[PET-OMAD] zinc thioaluminate in I-42m, tetragonal: (∂P/∂T)_V at room temperature (MLIP) = 1.78 MPa/K